DFT results

- HfTaNi4Si4 (Cmmm): MS0 energy of formation -0.50 eV per atom
- Ba2NF (R-3m), +0.8% biaxial strain in the (0001) plane: BLYP volume 24.6 Å³ per atom
- CsLa2CuS4 (Cmcm): r²SCAN+SOC r2SCAN gap with the coupling 1.24 eV
- Ti2Ni3Ge(0001) surface (P63/mmc): r2SCAN surface energy 1.91 J/m²
- CdZnTe2 (I-42d): r2SCAN (remark: signs depend on the cell's orientation) second-harmonic coefficient (d14) 61.4 pm/V
- Ca2RuInN (P4/mmm): r2SCAN unscreened plasma energy of free electrons 4.51 eV, least unscreened plasma energy over polarisations 3.99 eV, lowest plasmon 8.74 eV, plasmonic quality −ε1/ε2 at 633 nm 0.67, sunlight absorbed by an opaque piece 36 %, daylight through a 10 nm film 30 %
- Mg6MnSe8 (Fm-3m), at 600 K: r2SCAN lattice thermal conductivity 1.9 W/(m K), isotopically pure lattice thermal conductivity 1.9 W/(m K), lattice thermal conductivity in 100 nm grains 1.6 W/(m K), lattice thermal diffusivity 0.98 mm²/s, isochoric heat capacity 1.91 MJ/(m³ K), heat capacity weighted anharmonic linewidth percent of frequency 5.6
- SrRuIrO6 (P312): SevenNet-l3i5 (machine-learned potential) lowest optical phonon at the zone centre (negative if imaginary) 102.5 cm⁻¹
- Co3Sn2AgIn2 (R3m): HSE06 (remark: doubtful: the cell isn't fully relaxed) volume 19.2 Å³ per atom
- Nb4CoRu5 (C2/m): r2SCAN elastic constant (C11) 359 GPa, elastic constant (C12) 159 GPa, elastic constant (C13) 177 GPa, elastic constant (C22) 368 GPa, elastic constant (C23) 210 GPa, elastic constant (C33) 377 GPa
- CuSi2P3 (P31): r2SCAN electronic permittivity by r2SCAN 12.44
- V3B2 (P4/mbm), dilute point defect Y_{V}: r2SCAN (remark: with a chemical potential of -0.31 eV for the replaced atom) heat of solution from its element 4.58 eV
- CePaTe4 (Imm2): r²SCAN+rVV10 net moment 0.33 μB per atom
- Ba3Co4Ge4 (I-43m): r2SCAN electrons per atom (filled shells, Ge 4p) 3.5, band centre from the Fermi level (filled shells, Ge 4p) -2.35 eV
- Pb2ZrTiO6 (P4mm), point defect Va_{O}, site 4d at 0.26 0.26 0.35: r²SCAN with HSE06 band edges (remark: further charges may be stable) unpaired electrons (charge +2) 0.00, unpaired electrons (charge +1) 1, unpaired electrons (charge 0) 0.00
- MnCo2Al4 (P4/mmm): r2SCAN largest atomic moment 3.06 μB, magnetisation 0.34 T, size of the spin polarisation at Fermi level 6 %, lead of parallel spins over the best other order 6 meV per magnetic atom